DFT results

[DFT-r2SCAN] Zr6Sb2As (space group Amm2): mean Bader charge (Zr) = 0.95 e, mean Bader charge (Sb) = -1.84 e, mean Bader charge (As) = -2.02 e
[DFT-r2SCAN] Mo15S19 (space group P6_3/m): mean Bader charge (Mo) = 1.03 e, mean Bader charge (S) = -0.81 e